Zr7In (Fm-3m) was studied in r2SCAN, where its ΔE_hull equals 82 meV/atom, its crystal binding energy relative to isolated atoms equals 5.35 eV per atom, its total DOS at the Fermi energy equals 1.22 per eV per atom, its Sommerfeld parameter γ from the bare DOS at E_F equals 22.96 mJ/(mol K²) and its mass per unit volume equals 6.81 g/cm3.
Within r2SCAN, MnP-type ZrTe (Pnma) is found to have a constant-volume heat capacity at 50 K of 17.2 J/(mol K), a constant-volume heat capacity at 100 K of 35.6 J/(mol K), a constant-volume heat capacity at 200 K of 45.6 J/(mol K), a constant-volume heat capacity at 298 K of 47.8 J/(mol K), a constant-volume heat capacity at 600 K of 49.4 J/(mol K) and a constant-volume heat capacity at 1000 K of 49.8 J/(mol K).
Within r2SCAN, LaMgN3 (P-1) is found to have a ΔE_hull of 107 meV/atom, a crystal binding energy relative to isolated atoms of 4.83 eV per atom, a total DOS at the Fermi energy of 0.19 per eV per atom, a Sommerfeld parameter γ from the bare DOS at E_F of 2.30 mJ/(mol K²) and a mass per unit volume of 4.99 g/cm3.
Within r2SCAN, HfTiSi2O8 (I-4m2) is found to have a mean coefficient of linear thermal expansion at T = 300 K of 3.514 10⁻⁶/K, a Grüneisen constant γ at 300 K of 0.937, a C_p(300 K) of 198.7 J/(mol K) and a S(298.15 K) of 169.8 J/(mol K).
Within r2SCAN, ZnInGaS4 (I-4, tetragonal) is found to have a vibrational entropy S_vib at T = 50 K of 24.5 J/(mol K), a vibrational entropy S_vib at T = 100 K of 70.0 J/(mol K), a vibrational entropy S_vib at T = 200 K of 150.5 J/(mol K), a vibrational entropy S_vib at T = 298 K of 210.7 J/(mol K), a vibrational entropy S_vib at T = 600 K of 325.5 J/(mol K) and a vibrational entropy S_vib at T = 1000 K of 413.0 J/(mol K).
A (10-10) slab of Ti2TaZn6 (P6/mmm, hexagonal) (film thickness 6.3 Å) was studied in PBEsol+DMFT, where its Sommerfeld coefficient equals 40.842 mJ/(mol K²).
Within PBEsol+DMFT, La4CoBiSb (Amm2, orthorhombic) (+3% [100] uniaxial strain) is found to have a Sommerfeld coefficient of 14.098 mJ/(mol K²).
MoCoSi (Pnma, orthorhombic) was studied in r2SCAN, harmonic, where its upper edge divided by lower edge of the lowest-frequency gap in the r2SCAN phonon spectrum (set to 1 without a gap) equals 1.44, its ZPVE (r²SCAN) equals 49.4 meV/atom and its phonon entropy at 298 K calculated with r2SCAN equals 69.6 J/(mol K).